Simulation summary

Calculations on SrIr$_{2}$Ge$_{2}$ in I4/mmm with HSE yield a calculated bandgap energy of 0.00 eV. Calculations on Ca$_{2}$RuCu$_{3}$Ga$_{4}$ in P$\bar{4}$m2 with r²SCAN yield an unscreened free-carrier plasma energy ħω_p of 4.64 eV, a smallest eigenvalue of the unscreened plasma frequency tensor of 3.09 eV, an energy of the lowest-lying plasmon of 13.90 eV, a negative of the ratio of the real to the imaginary part of the permittivity at 633 nm of 0.66, a solar absorptance α$_{s}$ (opaque) of 33 % and a visible light transmittance of a 10 nm film of 27 %. With r²SCAN, we obtain for Li$_{2}$Ba$_{2}$Pb$_{7}$(P$_{4}$O$_{13}$)$_{2}$(P$_{2}$O$_{7}$)$_{2}$ in P$\bar{1}$ a mean atoms-in-molecules (AIM) basin volume for Li of 3.1 Å^3, a mean atoms-in-molecules (AIM) basin volume for Ba of 23.8 Å^3, a mean atoms-in-molecules (AIM) basin volume for Pb of 21.8 Å^3, a mean atoms-in-molecules (AIM) basin volume for P of 2.9 Å^3 and a mean atoms-in-molecules (AIM) basin volume for O of 15.8 Å^3. With r2SCAN with HSE06 band edges, we obtain for Ni on Sr's site in SrSeO3 in P21/m a number of unpaired electrons in the 0 charge state of 2, a number of unpaired electrons in the -1 charge state of 1 and a number of unpaired electrons in the -2 charge state of 0.00. With r²SCAN, we obtain for Pd$_{8}$AlSn$_{2}$ in Immm a shortest Pd–Sn distance of 2.65 angstrom and a shortest Pd–Al distance of 2.67 angstrom. Calculations on HfTiSi in P4/nmm (uniaxially strained by +2.4% along [110]) with r²SCAN yield a volume of 17.4 A^3/atom. With r²SCAN, we obtain for Mg$_{2}$Ir$_{2}$B in Cmmm an avg. Bader charge (Mg) of 1.61 e, an avg. Bader charge (Ir) of -1.58 e and an avg. Bader charge (B) of -0.06 e. With r2SCAN+rVV10, we obtain for TlH$_{2}$TeBr$_{8}$ in P$\bar{1}$ a ΔE$_{f}$ of -0.37 eV per atom. With r²SCAN, we obtain for a randomly mixed alloy of Ru$_{x}$Cr$_{1-x}$Si (x = 0.25) in P2$_{1}$3 a ΔE$_{f}$ of -0.30 eV per atom. Calculations on Li$_{16}$Nb$_{2}$ON$_{8}$ in R$\bar{3}$ with r²SCAN yield a centroid of the Li-projected phonon DOS of 425 cm^-1, a centroid of the Nb-projected phonon DOS of 274 cm^-1, a centroid of the O-projected phonon DOS of 365 cm^-1 and a centroid of the N-projected phonon DOS of 468 cm^-1. With PET-OMat-S (machine-learned potential), we obtain for CsKNaSb in P$\bar{3}$m1 (uniaxially strained by -4.5% along [11$\bar{2}$0]) a strain energy E$_{s}$ of 5.780 meV atom⁻¹ and a uniaxial stress σ (positive in tension) of -0.970 GPa. With HSE06+SOC, we obtain for electron transport in SiSe in Cmc2$_{1}$ a (S²σ/τ)_max at T = 300 K of 6.4 ×10¹⁰ W/(m K² s), a (S²σ/τ)_max at T = 600 K of 17 ×10¹⁰ W/(m K² s) and a (S²σ/τ)_max at T = 900 K of 33 ×10¹⁰ W/(m K² s).